Calculated properties

r²SCAN gives BiTiS2 (R-3m) a mean Bader basin volume (Bi) of 30.5 Å³, a mean Bader basin volume (Ti) of 9.1 Å³ and a mean Bader basin volume (S) of 24.1 Å³.
HSE gives PtRh3 (Pm-3m) a lowest optical phonon at the zone centre (negative if imaginary) of 163.1 cm⁻¹.
HSE06+BSE gives RbCa2Cl5 (Immm, orthorhombic) (+2.4% shear deformation between [010] and [100]) a binding energy of the lowest direct exciton of 0.776 eV, an energy of the lowest bright exciton of 5.370 eV and a refractive index at 589 nm with excitons of 1.808.
r²SCAN predicts that CoTe (F-43m) has a volume of 26.2 Å³/atom.